DFT results

Calculations on Ta3W2C4 (P-3m1) with DFT (r2SCAN) yield a volume of the unit cell of 104.2 Å³ and a number of atoms in the cell of 9.
Calculations on antifluorite Rb2Te (Fm-3m) with DFT (PBEsol) yield a conventional cell volume (Z = 4) of 599.3 Å³ and a volume per atom of 49.94 Å³.
With MS1, we obtain for ZrTaGaC (P-3m1) a volume of the unit cell (8 atoms) of 122.9 Å³ and a volume per atom of 15.36 Å³.
With HSEsol, we obtain for MgSn2ZnSe4 (P-42m) a unit cell volume (8 atoms) of 239.2 Å³.
With hybrid DFT (HSE06), we obtain for LiLaNiSi (F-43m) a cell volume of 271.6 Å³ and a number of atoms in the cell of 16.
With DFT (r2SCAN), we obtain for In2Al2BAs2P3 (Cm) a unit cell volume (20 atoms) of 424.5 Å³ and a volume per atom of 21.22 Å³.
Calculations on Ga7N6As (R3m) with DFT (PBE) yield a volume of the unit cell (hexagonal axes) of 551.5 Å³ and a number of atoms in the cell of 42.
Calculations on ZnNiPCl (I-4m2) with MACE-MPA-0 (machine-learned potential) yield a unit cell volume (Z = 4) of 273.2 Å³.
Calculations on CaCuBi (F-43m) with SOGGA yield a unit cell volume (12 atoms) of 282.0 Å³.
With r2SCAN+rVV10, we obtain for Fr2LiAmBr6 (Fm-3m) a unit cell volume (Z = 4) of 1376 Å³.
Calculations on Ta3NbAs4O4 (P1) with r2SCAN+rVV10 yield a cell volume of 185.6 Å³ and a number of formula units Z of 1.
Calculations on Cu7Zr16N16Se12 (Pm) with DFT (r2SCAN) yield a cell volume (51 atoms) of 792.5 Å³.